{"formula": "LiSrBiTe", "sg": "I4/mmm", "xc": "r2SCAN+rVV10", "total magnetic moment [μB per formula unit]": 0.00}
{"formula": "PdNi7", "sg": "C2/m", "xc": "WC", "remark": "another spin order may be lower", "total magnetic moment per formula unit [μB]": 4.78}
{"formula": "Sm2ReMnB4", "sg": "P21/m", "xc": "DFT-r2SCAN", "remark": "4f moments left out", "magnetic moment per formula unit [μB]": 0.00}
{"formula": "Li3Pa2TiSe6", "sg": "C2/m", "xc": "DFT-r2SCAN", "net magnetic moment [μB per formula unit]": 0.00}
{"formula": "NaCuNb2S4", "sg": "P-6m2", "xc": "DFT-r2SCAN", "net magnetic moment [μB per formula unit]": 0.00}
{"formula": "HfZrPt3Ni3", "sg": "P63/mmc", "xc": "DFT-PBE", "magnetic moment [μB per formula unit]": 0.00}
{"formula": "titanium trisulfide (TiS3)", "sg": "P21/m", "xc": "rev-vdW-DF2", "net moment per formula unit [μB]": 0.00}
{"formula": "Ag6Zn3Si5Te12", "sg": "R3", "xc": "DFT-r2SCAN", "magnetic moment [μB per formula unit]": 0.00}
{"formula": "AuSn2SiAs3", "sg": "P-1", "xc": "r2SCAN+rVV10", "net moment [μB per formula unit]": 0.00}
{"formula": "Ra3Co(CN)3", "sg": "P63/m", "xc": "DFT-r2SCAN", "total magnetic moment [μB per formula unit]": 0.00}
{"formula": "Sc2SbSe", "sg": "Pmmn", "xc": "DFT-r2SCAN", "magnetic moment [μB/formula unit]": 0.00}
{"formula": "Re2FeCu", "sg": "Pmm2", "xc": "vdW-DF-cx", "remark": "another spin order may be lower", "magnetic moment per formula unit [μB]": 1.43}
{"formula": "Nd2Mo3O12", "sg": "C2/c", "xc": "DFT-HSE06", "remark": "4f moments left out", "total magnetic moment per formula unit [μB]": 0.00}
{"formula": "K2CoBr4", "sg": "P21/m", "xc": "r2SCAN+U+rVV10", "net magnetic moment [μB/formula unit]": 0.00}
{"formula": "CoAg2Cu", "sg": "P-6m2", "xc": "DFT-r2SCAN", "remark": "another spin order may be lower", "total magnetic moment [μB/formula unit]": 2.02}
{"formula": "V2Al5Fe", "sg": "P-4m2", "xc": "DFT-PBEsol", "remark": "not the ground state", "total magnetic moment per formula unit [μB]": 2.77}